Simulation summary

| Crystal | Space group | Case | Method | E_onset (α = 10 μm⁻¹) [eV] | Optical reflectance for 589 nm light [%] | Refractive index at 589 nm | Imaginary part of the refractive index at 589 nm | Refractive index at 193 nm | Imaginary part of the refractive index at 193 nm | measured |
|---|---|---|---|---|---|---|---|---|---|---|
| CO2 | P4_2/mnm | at 2 gigapascals | HSE06+D3 | 9.851 | 4.108 | 1.508 | 0.000 | 1.638 | 0.000 | CO2 (cubic) at ambient pressure: refractive index 1.4 (at 589 nm, solid CO2) |
| CdSnSi2O7 | C2 | - | DFT-r2SCAN | 5.424 | 7.788 | 1.774 | 0.000 | 1.970 | 0.360 | - |